Computed values

With SevenNet-l3i5 (machine-learned potential), we obtain for HfRb2I6 (Fm-3m) a cell volume of 1652 Å³ and a number of formula units Z of 4. With SevenNet-0 (machine-learned potential), we obtain for alpha-trisilicon tetranitride (P31c) a cell volume V of 298.8 Å³ and a number of atoms in the cell of 28. With PBE+D3, we obtain for indium mononitride (F-43m) a unit cell volume (Z = 4) of 125.4 Å³ and a volume per atom of 15.67 Å³. Calculations on Sc8Ir2Cu3AuIn2 (Pm) with HSE06 yield a volume of the unit cell of 299.6 Å³ and a number of atoms in the cell of 16. Calculations on MoNbBa2O6 (Fm-3m) with PBEsol (remark: not the ground state) yield a unit cell volume of 529.0 Å³ and a number of atoms in the cell of 40. With r2SCAN, we obtain for PaBa2KO5 (Immm) a cell volume V (18 atoms) of 361.6 Å³. With r2SCAN+D3(BJ), we obtain for Ag2RbCsSe2 (P4mm) a unit cell volume of 172.6 Å³, a number of formula units Z of 1 and a volume per atom of 28.76 Å³. With HSE06, we obtain for Zn2I3F (Cmc21) a conventional cell volume (24 atoms) of 1062 Å³. With r2SCANh, we obtain for manganous oxide (I-4m2) a cell volume (4 atoms) of 51.60 Å³. With HSE06, we obtain for ScAgSe2 (P4_2/m) a unit cell volume of 268.5 Å³ and a number of atoms in the cell of 8. With r2SCAN, we obtain for AlScSi2O7 (C2) a volume of the unit cell of 229.5 Å³ and a number of atoms in the cell of 22. Calculations on NiV (P2_1/m) with HSE06 yield a volume of the unit cell of 46.09 Å³, a number of formula units Z of 2 and a volume per atom of 11.52 Å³.